DFT results

1. VSi₂/Si(001) Schottky contact, with interfacial Se: r2SCAN with HSE06 band edges (remark: this method failed its lab check) n-type SBH 0.48 eV, p-type SBH 0.64 eV
2. CuScSe₃Tl [P2₁/m, No. 11]: r2SCAN+rVV10 4p orbital population per Se atom (occupied states) 4.7, occupied Se 4p band centre relative to EF -2.39 eV